Calculated properties

| formula | space group | theory | result |
|---|---|---|---|
| rhombohedral sodium yttrium sulfide (NaYS2) | R-3m | PET-OMAD-S (machine-learned potential) | lowest q = 0 optical phonon frequency ν_opt (minus sign if imaginary) 125.5 cm-1; mean linear expansion coefficient α at 300 K 23.99 ppm/K; α_⊥c(300 K) 10.03 ppm/K; CTE ∥ c at 300 K 51.92 ppm/K; average Grüneisen parameter at 300 K 1.967; C_P(T = 300 K) 96.96 J/(mol K) |
| hexagonal Nb3Te4 | P63/m | PBEsol, quasi-harmonic to first order, at constant pressure, with the electrons' part, if any | C_p at 300 K (PBEsol) 170.1 J/(mol K) |
| orthorhombic ordered Cs0.25Rb0.5K0.25S | Pmm2 | a learned potential, harmonic, on a structure that the potential relaxed and DFT didn't | upper-to-lower edge frequency ratio of the lowest phonon band gap (machine-learning potential, 1 if no gap) 2.61; E_ZP (ML potential) 24.8 meV atom⁻¹; vibrational entropy at 298 K by a learned potential 85.4 J/(mol K) |
| hexagonal Ti2Ta3Si3 | P63/mcm | PET-OMat, harmonic, on a structure that the potential relaxed and DFT didn't | upper-to-lower edge frequency ratio of the lowest phonon band gap (machine-learning potential, 1 if no gap) 1.25; E_ZP (ML potential) 44.8 meV atom⁻¹; vibrational entropy at 298 K by a learned potential 216.0 J/(mol K) |